At the r²SCAN+rVV10 level, intermetallic Sr2Pt4InBi3 (P-4m2, tetragonal) shows a density of states at the Fermi energy including spin-orbit interaction of 0.51 per eV per atom.
At the r²SCAN+rVV10 level, intermetallic La3Bi7 (Cmmm, orthorhombic) shows a density of states at the Fermi energy including spin-orbit interaction of 0.62 per eV per atom.
According to DFT (r2SCAN), barium calcium platinum oxide (Ba2CaPtO6) (Fm-3m, cubic) has a density of states at the Fermi energy including spin-orbit interaction of 0.29 per eV per atom.
According to r²SCAN+rVV10, barium antimonide (Ba2Sb) (Cmcm, orthorhombic) has a density of states at the Fermi energy including spin-orbit interaction of 0.28 per eV per atom.
According to DFT (r2SCAN), La3Pt8Sb (R3m) has a density of states at the Fermi energy including spin-orbit interaction of 0.53 per eV per atom.
According to DFT (r2SCAN), Ta2V3W (R-3m) has a density of states at the Fermi energy including spin-orbit interaction of 0.31 per eV per atom and a cohesive energy including spin-orbit coupling of 6.26 eV/atom.
According to DFT (r2SCAN), intermetallic CoRh2IrAl4 (R-3m, rhombohedral) has a density of states at the Fermi energy including spin-orbit interaction of 0.29 per eV per atom and a cohesive energy including spin-orbit coupling of 5.45 eV/atom.
At the DFT (r2SCAN) level, intermetallic Mn2Pd7Au3 (Fmmm, orthorhombic) shows a density of states at the Fermi energy including spin-orbit interaction of 0.54 per eV per atom.
At the DFT (r2SCAN) level, VCoRuPt (Pmmm) shows a density of states at the Fermi energy including spin-orbit interaction of 0.62 per eV per atom and a cohesive energy including spin-orbit coupling of 5.43 eV/atom.
At the DFT (r2SCAN) level, potassium sodium thorium fluoride (KNa2ThF8) (I-4m2, tetragonal) shows a density of states at the Fermi energy including spin-orbit interaction of 0.99 per eV per atom.
At the DFT (r2SCAN) level, barium iridium silicide (BaIrSi2) (R-3m, rhombohedral) shows a density of states at the Fermi energy including spin-orbit interaction of 0.66 per eV per atom.
At the DFT (r2SCAN) level, MgCu4Bi (F-43m) shows a density of states at the Fermi energy including spin-orbit interaction of 0.29 per eV per atom.
At the DFT (r2SCAN) level, strontium platinum oxide (SrPt3O4) (Pm-3n, cubic) shows a density of states at the Fermi energy including spin-orbit interaction of 0.13 per eV per atom.
At the r²SCAN+rVV10 level, cesium magnesium uranium sulfide (Cs2MgU2S6) (C2/m, monoclinic) shows a density of states at the Fermi energy including spin-orbit interaction of 0.22 per eV per atom.
According to DFT (r2SCAN), intermetallic IrAu5Zn6 (C2/m, monoclinic) has a density of states at the Fermi energy including spin-orbit interaction of 0.28 per eV per atom.
According to r²SCAN+rVV10, Th6Sb3AsP2 (C2/m, monoclinic) has a density of states at the Fermi energy including spin-orbit interaction of 0.38 per eV per atom.
At the DFT (r2SCAN) level, Ru2Sb3Te (Pm, monoclinic) shows a density of states at the Fermi energy including spin-orbit interaction of 0.20 per eV per atom.
According to DFT (r2SCAN), intermetallic Hf2Ti3Zn3 (Pmmm, orthorhombic) has a density of states at the Fermi energy including spin-orbit interaction of 0.62 per eV per atom and a cohesive energy including spin-orbit coupling of 3.95 eV/atom.
According to DFT (r2SCAN), Nb4BTe5 (C2/m, monoclinic) has a density of states at the Fermi energy including spin-orbit interaction of 0.30 per eV per atom.
According to DFT (r2SCAN), intermetallic Ag2Ga2Sn (C2/m, monoclinic) has a density of states at the Fermi energy including spin-orbit interaction of 0.30 per eV per atom.
According to r²SCAN+rVV10, La6Sb2AsTe3 (C2/m, monoclinic) has a density of states at the Fermi energy including spin-orbit interaction of 0.43 per eV per atom.
At the DFT (r2SCAN) level, intermetallic HfNiPdPt (Pmmm, orthorhombic) shows a density of states at the Fermi energy including spin-orbit interaction of 0.10 per eV per atom.
According to DFT (r2SCAN), Ba2Rh4SnSb3 (P-4m2) has a density of states at the Fermi energy including spin-orbit interaction of 0.62 per eV per atom.
According to DFT (r2SCAN), intermetallic Hf3Mn2Au (P4/mmm, tetragonal) has a density of states at the Fermi energy including spin-orbit interaction of 0.99 per eV per atom.